NiTaF6 (Fm-3m, #225) by GGA-PBEsol (remark: doubtful) => cell volume per atom 16.4 A^3/atom
EuLu2Po4 (P2/m) by r2SCAN+rVV10 => NN Lu–Po separation 3.04 Å, NN Eu–Po separation 3.24 Å
L10 platinum manganese (101) surface, terminated by MnPt over MnPt by r²SCAN => electron work function 4.92 eV
AgIn(CO3)2 (10-17) surface (R-3, #148) by r2SCAN+rVV10 => specific surface energy 0.65 J/m2